Simulation summary

formula, functional, calculated band gap [eV], measured
B2 caesium hydride, PBEsol, 2.5, CsH (Fm-3m): band gap = 4.4 eV (at zero pressure)